HSE12s predicts that Au3Al (No. 166) has a cell volume (hexagonal axes, Z = 3) of 206.3 Å³ and a volume per atom of 17.19 Å³.